Pd$_5$Ag intermetallic (C2/m), +2% biaxial (001) strain at constant perpendicular cell length by r²SCAN-L → electronic DOS in a window of about ±0.2 eV centered on the Fermi energy 1.754 states/eV per atom
HfNb$_3$Zn$_4$ intermetallic (I4/mmm) by DFT (LDA) → electronic DOS in a window of about ±0.2 eV centered on the Fermi energy 0.594 states/eV per atom
FeNiPt6 (I4/mmm) by DFT (r2SCAN) → electronic DOS in a window of about ±0.2 eV centered on the Fermi energy 0.626 states/eV per atom, electron spin polarization in an energy window around E$_F$ -25.45 %, maximum atom-resolved spin moment 3.435 μB
TaCo$_6$Si$_6$ (tantalum cobalt silicide) (P6/mmm), (10$\bar{1}$1) face, d$_{slab}$ = 7.3 Å by hybrid DFT (HSE06) → electronic DOS in a window of about ±0.2 eV centered on the Fermi energy 0.370 states/eV per atom
Co$_3$AgCu$_4$ intermetallic (P2/m) by DFT (r2SCAN) → electronic DOS in a window of about ±0.2 eV centered on the Fermi energy 0.533 states/eV per atom, electron spin polarization in an energy window around E$_F$ -50.55 %, maximum atom-resolved spin moment 1.900 μB
C2 Ga1 Si1 Ti4 (P$\bar{6}$m2), fixed Ti$_4$CdSiC$_2$ cell by HISS → electronic DOS in a window of about ±0.2 eV centered on the Fermi energy 0.287 states/eV per atom
marcasite-type RuN$_2$, +4.5% [001] uniaxial strain by DFT (PBEsol) (remark: doubtful: the average over energy may be far from the value at the Fermi level itself, and can even change the other way) → electronic DOS in a window of about ±0.2 eV centered on the Fermi energy 0.465 states/eV per atom
BaCoGa$_6$ intermetallic (P4/mmm) by optB88-vdW → electronic DOS in a window of about ±0.2 eV centered on the Fermi energy 0.453 states/eV per atom
CoB$_2$ (cobalt boride) (Pmmn) by DFT (r2SCAN) → electronic DOS in a window of about ±0.2 eV centered on the Fermi energy 0.606 states/eV per atom
Zr$_2$Ru$_6$C (zirconium ruthenium carbide) (Fm$\bar{3}$m) by AM05 → electronic DOS in a window of about ±0.2 eV centered on the Fermi energy 0.970 states/eV per atom
PtAu$_2$ intermetallic (P$\bar{3}$m1), (10$\bar{1}$0) face, d$_{slab}$ = 12.2 Å by DFT (r2SCAN) → electronic DOS in a window of about ±0.2 eV centered on the Fermi energy 0.462 states/eV per atom
ScNiCuAl intermetallic (F$\bar{4}$3m) by DFT (r2SCAN) → electronic DOS in a window of about ±0.2 eV centered on the Fermi energy 0.553 states/eV per atom, average electron speed at the Fermi level 4.832 10⁵ m/s
Ti5IrGa2 (I4/mmm) by DFT (PBEsol) → electronic DOS in a window of about ±0.2 eV centered on the Fermi energy 0.666 states/eV per atom, Hill shear modulus 68.73 GPa, Hill Young's modulus E$_H$ 179.3 GPa, elastic constant C$_{11}$ 261.3 GPa, elastic constant C$_{12}$ 95.37 GPa, elastic constant C$_{13}$ 121.5 GPa
IrPt2B2 (C2/m) by optB86b-vdW → electronic DOS in a window of about ±0.2 eV centered on the Fermi energy 0.310 states/eV per atom
Hf$_2$WIn intermetallic (P4/mmm) by SCAN+rVV10 → electronic DOS in a window of about ±0.2 eV centered on the Fermi energy 0.473 states/eV per atom, average electron speed at the Fermi level 4.841 10⁵ m/s
Ba2HfNbO6 (Fm-3m), +2% biaxial strain in the (111) plane by hybrid DFT (HSE06) → electronic DOS in a window of about ±0.2 eV centered on the Fermi energy 0.188 states/eV per atom
half-Heusler TbPtSb, (110) face, d$_{slab}$ = 4.6 Å by DFT (PBEsol) → electronic DOS in a window of about ±0.2 eV centered on the Fermi energy 2.843 states/eV per atom, electron spin polarization in an energy window around E$_F$ -91.62 %, maximum atom-resolved spin moment 5.756 μB
Sc$_2$PtSn intermetallic (P2$_1$/m), (010) face, d$_{slab}$ = 6.6 Å by DFT (PBEsol) → electronic DOS in a window of about ±0.2 eV centered on the Fermi energy 0.645 states/eV per atom
Rh$_8$Cu intermetallic (I4/mmm), fixed Co$_8$Cu cell by DFT (r2SCAN) → electronic DOS in a window of about ±0.2 eV centered on the Fermi energy 1.085 states/eV per atom
HfNb3N4 (C2/m) by DFT (r2SCAN) → electronic DOS in a window of about ±0.2 eV centered on the Fermi energy 0.340 states/eV per atom
NiI$_3$ (nickel iodide) (R$\bar{3}$), 2D sheet, 2-layer slab by r²SCAN+rVV10 (remark: doubtful: the cells may differ in a second way, such as a distortion that only some of them made, so their differences needn't come from the stated change) → electronic DOS in a window of about ±0.2 eV centered on the Fermi energy 0.755 states/eV per atom
orthorhombic PtGe, (001)-plane biaxial strain: +1.5% by HSE12s → electronic DOS in a window of about ±0.2 eV centered on the Fermi energy 0.197 states/eV per atom, energy difference ΔE with respect to the unstrained lattice 5.680 meV per atom, ⟨σ$_∥$⟩ (tension positive) 3.624 GPa
HfZrMoCu intermetallic (F$\bar{4}$3m), fixed HfZrMoIr cell by optB88-vdW → electronic DOS in a window of about ±0.2 eV centered on the Fermi energy 0.708 states/eV per atom, average electron speed at the Fermi level 4.203 10⁵ m/s
HfPt intermetallic (P4/nmm) by r²SCAN+rVV10 → electronic DOS in a window of about ±0.2 eV centered on the Fermi energy 0.716 states/eV per atom, average electron speed at the Fermi level 4.168 10⁵ m/s
LuZn$_2$In intermetallic (Fm$\bar{3}$m) by DFT (r2SCAN) → electronic DOS in a window of about ±0.2 eV centered on the Fermi energy 0.217 states/eV per atom, average electron speed at the Fermi level 5.954 10⁵ m/s, product of resistivity and electron mean free path, averaged over directions 25.16 10⁻¹⁶ Ω m²
SrPt4Ag (F-43m) by N12-SX → electronic DOS in a window of about ±0.2 eV centered on the Fermi energy 0.392 states/eV per atom
Hf$_4$CrAlN$_2$ (hafnium chromium aluminum nitride) (P$\bar{6}$m2) by AM05 (remark: doubtful) → electronic DOS in a window of about ±0.2 eV centered on the Fermi energy 1.031 states/eV per atom
Heusler MnCo$_2$Si (Fm$\bar{3}$m), (111)-plane biaxial strain: +2% by DFT (LDA) (remark: doubtful: the average over energy may be far from the value at the Fermi level itself, and can even change the other way) → electronic DOS in a window of about ±0.2 eV centered on the Fermi energy 0.349 states/eV per atom, average electron speed at the Fermi level 4.592 10⁵ m/s, electron spin polarization in an energy window around E$_F$ 70.36 %
Mn$_2$CoZn intermetallic (F$\bar{4}$3m) by hybrid DFT (HSE06) → electronic DOS in a window of about ±0.2 eV centered on the Fermi energy 0.732 states/eV per atom, electron spin polarization in an energy window around E$_F$ -65.96 %, maximum atom-resolved spin moment 3.767 μB
SrNiCuSi (R3m), (11-20) surface, 6.1 Å film by DFT (LDA) → electronic DOS in a window of about ±0.2 eV centered on the Fermi energy 0.778 states/eV per atom
C1 Hf2 N2 Zr1 (P3m1), +1.5% [11$\bar{2}$0] uniaxial strain by DFT (PBEsol) → electronic DOS in a window of about ±0.2 eV centered on the Fermi energy 0.270 states/eV per atom, energy difference ΔE with respect to the unstrained lattice 3.427 meV per atom, uniaxial stress σ (positive in tension) 6.153 GPa
La$_3$P$_2$ (lanthanum phosphide) (R$\bar{3}$m) by SCAN+rVV10 → electronic DOS in a window of about ±0.2 eV centered on the Fermi energy 0.894 states/eV per atom